Simulation summary

PBEsol run on CaBi2Ta2O9 in #139 finished: cell volume V = 369.5 Å³, number of formula units Z = 2, volume per atom = 13.20 Å³
PBEsol run on MgZr3C2 in P63/mmc finished: cell volume V = 201.1 Å³, number of formula units Z = 2
BLYP run on γ-WO3 finished: cell volume V = 470.4 Å³, number of atoms in the cell = 32, volume per atom = 14.70 Å³
r2SCAN run on Li2YNpS4 in P2/m finished: cell volume V = 169.0 Å³, number of atoms in the cell = 8, volume per atom = 21.12 Å³
r²SCAN+rVV10 run on Y4Au2ZnGa in #166 finished: cell volume V (hexagonal axes) = 546.6 Å³, number of formula units Z = 3
PET-OMat-S (machine-learned potential) run on Ga2BAs3 in #156 finished: cell volume V = 122.5 Å³, number of atoms in the cell = 6
rVV10 run on NbMoSe3Te in #156 finished: cell volume V (6 atoms) = 139.8 Å³
PET-OMat-S (machine-learned potential) run on Mg3Gd2Ni2 in Cmmm finished: cell volume V = 309.0 Å³, number of formula units Z = 2, volume per atom = 22.07 Å³
r²SCAN+rVV10 run on CsGaS2-mC16 in C2/c finished: cell volume V (16 atoms) = 482.6 Å³
r2SCAN run on TlPu2O2 in #139 finished: cell volume V = 207.5 Å³, number of formula units Z = 2, volume per atom = 20.75 Å³
vdW-DF3-opt1 run on HfZrMoAu in P4mm finished: cell volume V (4 atoms) = 74.16 Å³, volume per atom = 18.54 Å³
PBE run on Sr2FeNiO6 in #123 finished: cell volume V (Z = 1) = 113.3 Å³
r2SCAN run on SrC2 in #3 finished: cell volume V (Z = 4) = 205.0 Å³
PET-OMAD-S (machine-learned potential) run on KRbAl2Se4 in Pm finished: cell volume V = 265.6 Å³, number of formula units Z = 1, volume per atom = 33.20 Å³
SevenNet-0 (machine-learned potential) run on TiAgCuAl in #99 (remark: doubtful: it relaxed to a cell whose proportions differ from the given one's by over 8%) finished: cell volume V (Z = 1) = 59.48 Å³
PBEsol run on zincblende InSb in #216 finished: cell volume V = 277.2 Å³, number of atoms in the cell = 8
PBEsol run on NiAuIn2 in C2/m finished: cell volume V (24 atoms) = 465.8 Å³
PET-OMat-S (machine-learned potential) run on Y2IrSi in #38 finished: cell volume V (Z = 2) = 176.5 Å³
r2SCAN run on KBiSTe in #160 finished: cell volume V (hexagonal axes) = 383.7 Å³, number of atoms in the cell = 12
r2SCAN run on CrMn2Ru in #225 finished: cell volume V (16 atoms) = 229.6 Å³
r2SCAN run on rocksalt RbCl finished: cell volume V (8 atoms) = 288.9 Å³
PET-OMAD-S (machine-learned potential) run on Cs4HgP2 in #166 finished: cell volume V (hexagonal axes, Z = 3) = 901.1 Å³
r2SCAN run on LiGaWTeO8 in P2 finished: cell volume V = 127.2 Å³, number of atoms in the cell = 12
r2SCAN run on AgGa2ZrO6 in P2/c finished: cell volume V = 887.2 Å³, number of atoms in the cell = 80
PBE0 run on CdZn6S7 in #160 finished: cell volume V (hexagonal axes, 42 atoms) = 866.5 Å³
PBE+D3(BJ) run on BiNbTe4 in P-6m2 finished: cell volume V = 167.8 Å³, number of formula units Z = 1
PBE run on RhO2 in #136 finished: cell volume V (6 atoms) = 63.96 Å³
r2SCAN run on Zn2Ti3O8 in #2 finished: cell volume V (Z = 2) = 267.0 Å³, volume per atom = 10.27 Å³
HSE06 run on K3AgO2 in #72 finished: cell volume V (Z = 4) = 500.3 Å³, volume per atom = 20.85 Å³
r2SCAN run on Ca3Pd15Bi2 in P-6m2 finished: cell volume V = 682.8 Å³, number of atoms in the cell = 40
r2SCAN run on Y3Sc5O12 in #6 finished: cell volume V (20 atoms) = 240.2 Å³
PBE0 run on AgTlSiSe4 in #82 finished: cell volume V (Z = 2) = 371.7 Å³, volume per atom = 26.55 Å³